## TlBiCdTe3 [P21/m]
r2SCAN+rVV10 results
number of electrons in occupied 6s states per Tl atom: 1.9
normalized first moment of the occupied Tl 6s projected density of states about the VBM: -4.65 eV
number of electrons in occupied 6p states per Tl atom: 1.1
number of electrons in occupied 6s states per Bi atom: 2.0
normalized first moment of the occupied Bi 6s projected density of states about the VBM: -10.39 eV
number of electrons in occupied 6p states per Bi atom: 2.6

## rhombohedral ZnAlPSe [R3m], electrons
HSE06 + spin-orbit coupling results
(S²σ/τ)_max at T = 600 K subject to abs(S) ≥ 100 μV/K: 26 ×10¹⁰ W/(m K² s)

## orthorhombic LaY7O12 [I2_12_12_1]
r²SCAN results
NN Y–O separation: 2.23 Å
NN La–O separation: 2.35 Å

## L12 Co3Pd
r²SCAN results
site-projected magnetic moment of Co: 2.08 μ_B
site-projected magnetic moment of Pd: 0.25 μ_B

## monoclinic yttrium oxyorthogermanate [P2_1/c], for T = 300 K
r²SCAN results
κ_lat (a axis): 3.2 W/(m K)
lattice thermal conductivity along the b axis: 5.2 W/(m K)
c-axis lattice thermal conductivity: 4.6 W/(m K)

## cubic NaRa4Sb3O12 [Im-3m]
r²SCAN results
electron effective mass for density of states calculations: 0.34 m_0
conduction band effective density of states Nc at room temperature: 5.1e+18 per cm³
spacing of the two lowest CBs: 3.62 eV
mh*: 2.9 m_0
valence-band density-of-states effective mass: 10 m_0
effective density of states in the valence band at room temperature: 8.5e+20 per cm³

## orthorhombic BaGaF5 [P2_12_12_1], native gallium interstitial
r2SCAN with HSE06 band edges results
remark: further charges may be stable
no-phonon line energy for hole trapping by the defect in charge state +2: 4.63 eV
structural relaxation energy after a defect of charge +2 captures a hole: 2.56 eV
peak emission energy Eem for hole capture at charge +2 (if radiative): 2.07 eV
PL FWHM (300 K, hole capture, initial charge +2): 0.95 eV

## tetragonal Cd2SiTe4 [I-42m]
GGA-PBEsol results
remark: doubtful
mh* (harmonic average over directions): 0.505 m_0

## tetragonal Al2MoO6 [P4_2/mnm], aluminum antisite on the molybdenum site, under the most favorable growth conditions for the defect
r2SCAN with HSE06 band edges results
remark: further charges may be stable
defect formation energy ΔHD,q (q = -2, EF = EV): 6.04 eV
defect formation energy ΔHD,q (q = -3, EF = EV): 7.60 eV

## Ga4P3As [P3m1]
r²SCAN results
lowest optical-branch frequency at the BZ center (negative for an imaginary mode): 59.36 cm-1
mean phonon thermal conductivity κph at a temperature of 300 K: 49.80 W/(m K)
lattice thermal conductivity perpendicular to the c axis at room temperature: 54.12 W/(m K)
κph ∥ c at room temperature: 41.15 W/(m K)
average lattice thermal conductivity of the isotopically pure crystal at room temperature: 51.83 W/(m K)

## Ca2CrO3(PO4) [Cm]
r2SCAN + spin-orbit coupling results
spin magnetization μ₀M: 0.08 T

## Ba2Sr2Ti2Se5S3 [P1]
DFT-LDA results
remark: doubtful: it includes the strain energy of another functional's geometry
formation energy per atom: -1.9 eV atom⁻¹

## monoclinic SrBi2O4 [C2/m]
r2SCAN+rVV10 results
monolayer electron affinity: 1.30 eV
out-of-plane distance between a layer's outermost nuclei: 6.76 Å
bulk interlayer spacing: 9.59 Å
shortest interatomic distance between layers: 3.40 Å

## La2Pd2Zn3 [C2/m]
r²SCAN results
number of electrons in occupied 3d states per Zn atom: 10
Zn 3d-band center vs. EF (occupied states): -7.39 eV

## SrWN3 [C2/m]
r²SCAN results
calculated V(∂Eg^dir/∂V): -1.43 eV
bulk modulus B: 95.0 GPa

## tetragonal Sc2NbCo5B2 [P4/mbm]
r²SCAN results
μ0M: 0.21 T
spin polarization at EF: 70 %

## rhombohedral CaAg2SnBr6 [R-3]
r2SCAN+rVV10 results
normalized first moment of the occupied Br 4p projected density of states about the VBM: -2.47 eV

## tetragonal YBiV2O8 [I-4m2]
r²SCAN results
remark: signs depend on the cell's orientation
electro-optic coefficient r13: 4.83 pm/V
electro-optic coefficient r51: 0.82 pm/V

## Hf2Pt2GaBi [I-42d]
r²SCAN results
ΔE_hull: 9 meV per atom
cohesive energy: 5.79 eV atom⁻¹
mass density: 13.5 g/cm3
formation energy per atom including spin-orbit coupling: -0.896 eV atom⁻¹

## BiSb2Se5 [C2/m]
r2SCAN+rVV10 results
average volume per atom: 28 A^3/atom

## orthorhombic ZrAuLi2 [Pmm2]
WC results
formation energy per atom: -0.2 eV atom⁻¹

## rhombohedral PbFe(BO3)2 [R-3]
r2SCAN+U results
maximum ρλ over the transport axes: 561 ×10⁻¹⁶ Ω m²
current spin polarization: 14 %

## monoclinic CuAgCdSnS2Te2 [C2]
PET-OMat-S (machine-learned potential) results
lowest optical-branch frequency at the BZ center (negative for an imaginary mode): 35.54 cm-1

## tetragonal CdBeS2 [P-4m2], electrons
r2SCAN + spin-orbit coupling results
thermoelectric power (TEP) at 600 K with doping of 1e+18 per cubic centimetre: -410 μV K⁻¹
thermoelectric power (TEP) at 600 K with doping of 1e+19 per cubic centimetre: -219 μV K⁻¹
thermoelectric power (TEP) at 600 K with doping of 1e+20 per cubic centimetre: -75 μV K⁻¹